Calculated properties

Y4Bi2AsSe in #10
functional: r2SCAN+rVV10
shear modulus: 45.3 GPa
Young's modulus: 112 GPa
Poisson ratio: 0.24
density: 7.01 g/cm³
hydrostatic bulk modulus: 71.2 GPa
universal anisotropy index: 0.88

Tc5CoGe2 in #38
functional: DFT (r2SCAN)
shear modulus: 48 GPa
Young's modulus: 135 GPa